Calculated properties

Crystal, Space group, Case, Functional, Remark, Result
Sr-La-Pd compound SrLa3Pd8, "P3m1, #156", -, r2SCAN, -, mean Bader charge on strontium atoms 1.28 e; mean Bader charge on lanthanum atoms 1.41 e; mean Bader charge on palladium atoms -0.69 e
Y2AlVO6 (yttrium aluminum vanadium oxide), "P21/c, #14", -, r2SCAN+U, -, ⟨V_Bader⟩(Y) 11.9 Å^3; ⟨V_Bader⟩(Al) 3.1 Å^3; ⟨V_Bader⟩(V) 7.6 Å^3; ⟨V_Bader⟩(O) 12.1 Å^3
ordered Sn0.5Ge1.5O3, "R3, #146", at 1.5 gigapascals, optB88-vdW, -, lowest optical phonon frequency at Γ (imaginary shown as negative) 126.9 cm^-1
AgZn3InS5 (silver zinc indium sulfide), "P1, #1", "antisite In on the Zn sublattice, Wyck. 1a, frac. coords. 0.0 0.19 0.59, most defect-favoring growth limit", r2SCAN with HSE06 band edges, -, "formation energy (charge +1, Fermi level at VBM) -1.21 eV; formation energy (charge 0, Fermi level at VBM) 1.16 eV; formation energy (charge -1, Fermi level at VBM) 3.85 eV"
Zn2(TeO3)Br2, Pccn, "Zn migration by the vacancy mechanism, charge: 2, path: the easiest", r2SCAN+rVV10 on a learned potential's paths, -, migration barrier 0.61 eV
ordered Ba0.5Ca0.5O, "Pnma, #62", vacancy on the Ca sublattice, r2SCAN with HSE06 band edges, further charges may be stable, (0/+) level relative to the valence band maximum 0.24 eV; (0/+) level's depth below the conduction band minimum 4.02 eV; (2−/−) level relative to the valence band maximum 1.15 eV; (2−/−) level's depth below the conduction band minimum 3.12 eV
Pd3InAl2, P4/mmm, -, r2SCAN, -, "abs. cross section per particle volume (small sphere in water, 400–700 nm) 29 μm²/μm³; abs. cross section per particle volume (small sphere in water, 700–1350 nm) 2.9 μm²/μm³"
Sr2CdO2ClBr, "I4mm, #107", -, MACE-MPA-0 (machine-learned potential), -, C44 12.90 GPa; Poisson's ratio (Voigt–Reuss–Hill average) 0.297; longitudinal acoustic velocity (polycrystalline average) 4.005 km/s; polycrystalline shear wave velocity 2.153 km/s; Debye temperature Θ_D from the average sound velocity 257.2 K